Calculated properties

According to r2SCAN+rVV10, RbPbBi (space group Imm2) has a formation energy from the elements of -0.4 eV atom⁻¹.
According to EAM (force field), β1-Cu3Al (space group #225) (under biaxial strain of +1.6% in the (001) plane) has a wavenumber of the lowest-lying optical phonon at the Brillouin zone centre (negative if imaginary) of 194.5 cm⁻¹.
At the GW (G0W0 from r2SCAN) level, rhombohedral CsGeBr3 (start: r²SCAN) shows a calculated energy band gap of 2.2 eV.
At the r2SCAN+U level, Na2MnO4 (sodium manganese oxide) (space group #63) shows a density ρ of 2.91 g/cm^3.
At the r2SCAN meta-GGA level, intermetallic Ho3Mg3RhGa2 (space group #189) (element: H) (remark: 4f levels left out) shows an average binding energy E_b of H in the voids of the host lattice of 0.64 eV atom⁻¹, a ΔV/V_0 on H insertion of 1.8 %, a ΔE vs. competing phases (H-filled host) of 53 meV/atom, an absolute value of the volume change per inserted hydrogen atom of 1.2 Å^3 and an average binding energy of inserted H of 0.64 eV.
At the r2SCAN+D4 level, H3BO3 (space group #2) shows a total magnetic moment per atom of 0.0 μ_B/atom.
According to r2SCAN+rVV10, LiNb2Se4 (space group Pnnm) has a density ρ of 5.98 g/cm^3, a cohesive energy (E_coh) of 4.88 eV atom⁻¹ and an electronic density of states at the Fermi level N(E_F) of 0.46 per eV per atom.
At the WC level, rock-salt BaTe shows a reciprocal of the direction-averaged inverse hole effective mass of 0.370 mₑ.
At the DFT-LDA level, CuRhO2 (copper rhodium oxide) (space group #166) shows a formation energy from the elements of -0.8 eV atom⁻¹.
According to rev-vdW-DF2, InB5N4P2 (space group #8) has a calculated energy band gap of 0.0 eV.
At the rev-vdW-DF2 level, SBr3Cl (space group #7) shows a cell volume per atom of 30 A^3/atom.
At the r2SCAN meta-GGA level, VBr2Cl (space group #70) shows a largest atomic magnetic moment of 1.79 μB, a magnetization of 0.00 T and a magnetic energy difference ΔE = E_other − E_FM (lowest-energy other order) of -127 meV per magnetic atom.